PtPdF6 [R-3, No. 148]
functional: PBEsol
volume of the conventional unit cell (hexagonal axes, 24 atoms): 321.5 Å³
volume per atom: 13.40 Å³

ZrTiO4 (zirconium titanate) [C2/m, No. 12]
functional: PET-MAD-S 1.6 (machine-learned potential)
unit cell volume (24 atoms): 320.6 Å³

AlGa6Sb7 [R3m, No. 160]
functional: PBE
unit cell volume (hexagonal axes, Z = 3): 1263 Å³
volume per atom: 30.07 Å³

Sc2GaAlO6 [R3]
functional: SevenNet-0+D3(BJ) (machine-learned potential)
unit cell volume (hexagonal axes): 309.7 Å³
number of atoms in the cell: 30
volume per atom: 10.32 Å³

InNb2Hf2 [I4/mmm, No. 139]
functional: r²SCAN
cell volume V: 202.6 Å³
number of formula units Z: 2

Zr7BiSrO16 [P1, No. 1]
functional: r²SCAN
cell volume V (Z = 1): 323.0 Å³

CoAl [R-3m]
functional: PBEsol
cell volume V (hexagonal axes, Z = 3): 71.68 Å³

Lu3LaS4 [Pm-3m, No. 221]
functional: PBEsol
cell volume (Z = 1): 162.9 Å³

Ga3Rh6ZrHf2 [Immm, No. 71]
functional: PET-MAD-S 1.6 (machine-learned potential)
unit cell volume (24 atoms): 371.5 Å³
volume per atom: 15.48 Å³

ZnCuAuBa [R3m, No. 160]
functional: SevenNet-l3i5 (machine-learned potential)
cell volume V (hexagonal axes, Z = 3): 299.8 Å³
volume per atom: 24.98 Å³

Hg3CdSe3S [R3m, No. 160]
functional: PET-MAD-S 1.6 (machine-learned potential)
volume of the unit cell (hexagonal axes): 687.0 Å³
number of formula units Z: 3

AlInSb2 [I-42d, No. 122]
functional: r2SCAN+rVV10
volume of the conventional unit cell (16 atoms): 507.2 Å³

Ni2Pd [P-3m1, No. 164]
functional: LDA
volume of the conventional unit cell: 34.90 Å³
number of formula units Z: 1

Bi2LaLi3 [P-3m1, No. 164]
functional: LC-ωPBE
volume of the unit cell (6 atoms): 142.1 Å³

GeSi3 [R3m, No. 160]
functional: PET-OMat-S (machine-learned potential)
volume of the conventional unit cell (hexagonal axes): 253.6 Å³
number of formula units Z: 3

CuPtScMg [F-43m, No. 216]
functional: PBEsol
volume of the conventional unit cell: 257.1 Å³
number of atoms in the cell: 16